Calculated properties

| crystal | symmetry | method | result |
|---|---|---|---|
| ScZrPd2 | P4/mmm | r2SCAN | unscreened Drude plasma frequency ħω_p 5.51 eV; minimum principal-axis bare plasma energy ħω_p,min 5.33 eV; lowest plasmon energy ħω_pl 11.13 eV; localised surface plasmon Q factor (−ε1/ε2) for 633 nm light 1.1; absorptance averaged over the solar spectrum in the opaque limit 36 %; daylight transmission at 10 nm thickness 53 % |
| Zr5In2Ge2 | Cmce | r2SCAN | unscreened Drude plasma frequency ħω_p 2.39 eV; minimum principal-axis bare plasma energy ħω_p,min 1.30 eV; lowest plasmon energy ħω_pl 15.81 eV; absorptance averaged over the solar spectrum in the opaque limit 48 %; daylight transmission at 10 nm thickness 26 %; bandwidth of hyperbolic dispersion 0.00 eV |
| MgIrGa4 | C2/m | r2SCAN | unscreened Drude plasma frequency ħω_p 4.84 eV; minimum principal-axis bare plasma energy ħω_p,min 3.00 eV; lowest plasmon energy ħω_pl 15.13 eV; absorptance averaged over the solar spectrum in the opaque limit 38 %; daylight transmission at 10 nm thickness 19 %; bandwidth of hyperbolic dispersion 0.00 eV |
| MnRhSb | F-43m | r2SCAN | unscreened Drude plasma frequency ħω_p 5.50 eV; lowest plasmon energy ħω_pl 15.30 eV; absorptance averaged over the solar spectrum in the opaque limit 47 %; daylight transmission at 10 nm thickness 37 %; ⟨ε2^inter⟩ (800–2500 nm) 11 |
| Y3Ag5 | P-62m, No. 189 | r2SCAN | unscreened Drude plasma frequency ħω_p 3.21 eV; minimum principal-axis bare plasma energy ħω_p,min 2.99 eV; lowest plasmon energy ħω_pl 10.19 eV; localised surface plasmon Q factor (−ε1/ε2) for 633 nm light 0.26; absorptance averaged over the solar spectrum in the opaque limit 36 %; daylight transmission at 10 nm thickness 34 % |
| D019 Sc3In | - | r2SCAN | unscreened Drude plasma frequency ħω_p 2.38 eV; minimum principal-axis bare plasma energy ħω_p,min 2.29 eV; lowest plasmon energy ħω_pl 12.92 eV; localised surface plasmon Q factor (−ε1/ε2) for 633 nm light 0.17; absorptance averaged over the solar spectrum in the opaque limit 47 %; daylight transmission at 10 nm thickness 34 % |
| Mg2IrAu | P4/mmm, No. 123 | r2SCAN | unscreened Drude plasma frequency ħω_p 5.92 eV; minimum principal-axis bare plasma energy ħω_p,min 3.44 eV; lowest plasmon energy ħω_pl 14.52 eV; localised surface plasmon Q factor (−ε1/ε2) for 633 nm light 0.31; absorptance averaged over the solar spectrum in the opaque limit 32 %; daylight transmission at 10 nm thickness 25 % |
| Fe2RhCu | I4/mmm, No. 139 | r2SCAN | unscreened Drude plasma frequency ħω_p 6.16 eV; minimum principal-axis bare plasma energy ħω_p,min 6.03 eV; localised surface plasmon Q factor (−ε1/ε2) for 633 nm light 0.30; absorptance averaged over the solar spectrum in the opaque limit 36 %; daylight transmission at 10 nm thickness 21 %; bandwidth of hyperbolic dispersion 0.00 eV |
| Ti3Ni2In3 | P-62m, No. 189 | r2SCAN | unscreened Drude plasma frequency ħω_p 2.97 eV; minimum principal-axis bare plasma energy ħω_p,min 1.92 eV; lowest plasmon energy ħω_pl 14.08 eV; localised surface plasmon Q factor (−ε1/ε2) for 633 nm light 0.05; absorptance averaged over the solar spectrum in the opaque limit 43 %; daylight transmission at 10 nm thickness 23 % |
| Zr3Rh2Zn | P4/mmm, No. 123 | r2SCAN | unscreened Drude plasma frequency ħω_p 4.59 eV; minimum principal-axis bare plasma energy ħω_p,min 3.39 eV; lowest plasmon energy ħω_pl 12.30 eV; localised surface plasmon Q factor (−ε1/ε2) for 633 nm light 0.36; absorptance averaged over the solar spectrum in the opaque limit 39 %; daylight transmission at 10 nm thickness 28 % |
| TiTaCAs | P-6m2 | r2SCAN | unscreened Drude plasma frequency ħω_p 2.52 eV; minimum principal-axis bare plasma energy ħω_p,min 2.33 eV; lowest plasmon energy ħω_pl 21.54 eV; absorptance averaged over the solar spectrum in the opaque limit 45 %; daylight transmission at 10 nm thickness 25 %; bandwidth of hyperbolic dispersion 0.00 eV |
| Zr2BSe | R-3m, No. 166 | r2SCAN | unscreened Drude plasma frequency ħω_p 4.39 eV; minimum principal-axis bare plasma energy ħω_p,min 1.80 eV; lowest plasmon energy ħω_pl 19.09 eV; interband absorption onset energy 0.61 eV; absorptance averaged over the solar spectrum in the opaque limit 55 %; daylight transmission at 10 nm thickness 35 % |
| Pt5AuSi | P4/mmm, No. 123 | r2SCAN | unscreened Drude plasma frequency ħω_p 6.53 eV; minimum principal-axis bare plasma energy ħω_p,min 5.53 eV; lowest plasmon energy ħω_pl 21.08 eV; localised surface plasmon Q factor (−ε1/ε2) for 633 nm light 0.49; absorptance averaged over the solar spectrum in the opaque limit 31 %; daylight transmission at 10 nm thickness 24 % |
| LaPd2Zn | Pnma, No. 62 | r2SCAN | unscreened Drude plasma frequency ħω_p 3.39 eV; minimum principal-axis bare plasma energy ħω_p,min 3.07 eV; lowest plasmon energy ħω_pl 10.69 eV; absorptance averaged over the solar spectrum in the opaque limit 44 %; daylight transmission at 10 nm thickness 29 %; bandwidth of hyperbolic dispersion 0.00 eV |
| YSc2GaO | P4/mmm | r2SCAN | unscreened Drude plasma frequency ħω_p 3.81 eV; minimum principal-axis bare plasma energy ħω_p,min 3.75 eV; lowest plasmon energy ħω_pl 9.16 eV; localised surface plasmon Q factor (−ε1/ε2) for 633 nm light 0.08; absorptance averaged over the solar spectrum in the opaque limit 47 %; daylight transmission at 10 nm thickness 23 % |
| LiTl | Cmce, No. 64 | r2SCAN | unscreened Drude plasma frequency ħω_p 3.37 eV; minimum principal-axis bare plasma energy ħω_p,min 3.12 eV; lowest plasmon energy ħω_pl 10.03 eV; localised surface plasmon Q factor (−ε1/ε2) for 633 nm light 0.82; absorptance averaged over the solar spectrum in the opaque limit 26 %; daylight transmission at 10 nm thickness 21 % |
| PdAg4Au2 | Cmmm, No. 65 | r2SCAN | unscreened Drude plasma frequency ħω_p 6.72 eV; minimum principal-axis bare plasma energy ħω_p,min 4.93 eV; localised surface plasmon Q factor (−ε1/ε2) for 633 nm light 1.0; absorptance averaged over the solar spectrum in the opaque limit 29 %; daylight transmission at 10 nm thickness 41 %; bandwidth of hyperbolic dispersion 0.00 eV |
| Y2B5 | P21/c, No. 14 | r2SCAN | unscreened Drude plasma frequency ħω_p 2.16 eV; minimum principal-axis bare plasma energy ħω_p,min 1.97 eV; lowest plasmon energy ħω_pl 17.80 eV; absorptance averaged over the solar spectrum in the opaque limit 52 %; daylight transmission at 10 nm thickness 34 %; bandwidth of hyperbolic dispersion 0.00 eV |
| SrRh5Sb3 | Cmcm, No. 63 | r2SCAN | unscreened Drude plasma frequency ħω_p 2.20 eV; minimum principal-axis bare plasma energy ħω_p,min 1.67 eV; lowest plasmon energy ħω_pl 14.39 eV; localised surface plasmon Q factor (−ε1/ε2) for 633 nm light 0.20; absorptance averaged over the solar spectrum in the opaque limit 44 %; daylight transmission at 10 nm thickness 28 % |
| La4CSb2 | I4/mmm, No. 139 | r2SCAN+rVV10 | unscreened Drude plasma frequency ħω_p 2.89 eV; minimum principal-axis bare plasma energy ħω_p,min 2.76 eV; lowest plasmon energy ħω_pl 12.31 eV; absorptance averaged over the solar spectrum in the opaque limit 60 %; daylight transmission at 10 nm thickness 39 %; bandwidth of hyperbolic dispersion 0.00 eV |
| MgHfPt4Zn2 | P4/mmm, No. 123 | r2SCAN | unscreened Drude plasma frequency ħω_p 5.84 eV; minimum principal-axis bare plasma energy ħω_p,min 2.94 eV; lowest plasmon energy ħω_pl 13.45 eV; localised surface plasmon Q factor (−ε1/ε2) for 633 nm light 0.19; absorptance averaged over the solar spectrum in the opaque limit 38 %; daylight transmission at 10 nm thickness 28 % |
| LaIr2Ga2 | P4/nmm, No. 129 | r2SCAN | unscreened Drude plasma frequency ħω_p 3.85 eV; minimum principal-axis bare plasma energy ħω_p,min 3.03 eV; lowest plasmon energy ħω_pl 13.72 eV; absorptance averaged over the solar spectrum in the opaque limit 43 %; daylight transmission at 10 nm thickness 21 %; bandwidth of hyperbolic dispersion 0.00 eV |
| Fe2Ni | Immm, No. 71 | r2SCAN | unscreened Drude plasma frequency ħω_p 6.83 eV; minimum principal-axis bare plasma energy ħω_p,min 6.56 eV; lowest plasmon energy ħω_pl 12.30 eV; localised surface plasmon Q factor (−ε1/ε2) for 633 nm light 0.09; absorptance averaged over the solar spectrum in the opaque limit 34 %; daylight transmission at 10 nm thickness 20 % |
| Ru4InSn6 | I-42m, No. 121 | r2SCAN | unscreened Drude plasma frequency ħω_p 1.73 eV; minimum principal-axis bare plasma energy ħω_p,min 1.19 eV; lowest plasmon energy ħω_pl 15.97 eV; absorptance averaged over the solar spectrum in the opaque limit 53 %; daylight transmission at 10 nm thickness 25 %; bandwidth of hyperbolic dispersion 0.00 eV |